Calculated properties

| formula | space group | functional | result |
|---|---|---|---|
| SnGe2Se3 | C2/m | LDA | unit cell volume 541.4 Å³; number of atoms in the cell 24 |
| NBrCl4 | R3m | optB86b-vdW | unit cell volume (hexagonal axes) 450.4 Å³; number of atoms in the cell 18 |
| Ni5Y2Si2 | P4/mmm | r2SCAN+rVV10 | cell volume (Z = 1) 129.5 Å³ |
| PtCoZrSc | F-43m | r2SCAN | unit cell volume 277.8 Å³; number of atoms in the cell 16 |
| WZ aluminum arsenide | - | PBE | unit-cell volume 94.33 Å³; number of atoms in the cell 4; volume per atom 23.58 Å³ |
| Sr4PtZr3O12 | P-1 | r2SCAN | unit cell volume 269.4 Å³; number of formula units Z 1 |
| Ca6Si2NF | Fm-3m | PBEsol | cell volume V (Z = 4) 846.6 Å³ |
| PdKCsC2 | P3m1 | HSE06 | volume of the conventional unit cell 136.9 Å³; number of formula units Z 1 |